First-principles data

Crystal, Space group, Case, Method, Remark, Result
orthorhombic Sr2Ga2S5, "Pbca, no. 61", "(001) face, a half layer of Sr termination above a half layer of Sr and S, from the bulk band edges", DFT-HSE06, -, CBM depth below vacuum 1.7 eV
monoclinic BaCo2Sn2O7, "C2/m, no. 12", at 300 K, r2SCAN+U, -, κL along a in a single 100 nm grain 3.3 W/m-K; lattice contribution to the thermal conductivity along b within one grain of size 100 nm 3.2 W/m-K; grain-interior phonon thermal conductivity parallel to c at 100 nm grain size 2.2 W/m-K
BaGe2O5, Cmce, "C on O's site, site 8f at 0 0.17 0.4, in the growth that favours it most", r2SCAN with HSE06 band edges, -, "formation energy (charge +2, Fermi level at VBM) -0.06 eV"
cubic MnZnFe4O8, "F-43m, no. 216", -, r2SCAN+rVV10, -, spin polarization near the Fermi level 40.09 %; maximum site-projected spin moment 4.208 μ_B
Y2GeBr2, R-3m, -, DFT (LDA), without LO-TO splitting, highest-frequency Γ mode without LO–TO splitting 235 cm-1
orthorhombic LiAlSe2, "Pna21, no. 33", at 300 K, DFT-r2SCAN, -, lattice thermal conductivity κL 9.1 W/m-K; monoisotopic lattice thermal conductivity 9.5 W/m-K; lattice thermal conductivity at a grain size of 100 nm 4.1 W/m-K; phonon thermal diffusivity Dph 5.8 mm²/s; CV/V 1.58 MJ/(m³ K); specific-heat-weighted anharmonic phonon linewidth in percent of frequency 1.3
Y6MgTe8, Fm-3m, -, r2SCAN+rVV10, -, unscreened Drude plasma energy 3.95 eV; lowest-energy plasmon 15.78 eV; solar energy absorption of an opaque layer 63 %; T_vis of a 10 nm film 87 %; average interband ε₂ between 800 and 2500 nm 2.9
monoclinic ordered MgHf0.5Zr0.5N2, "P2/m, no. 10", +2.4% biaxial strain in the (010) plane, PET-OMat-S (machine-learned potential), -, elastic strain energy 16.21 meV per atom; average of the two in-plane principal stresses (tension taken as positive) 9.208 GPa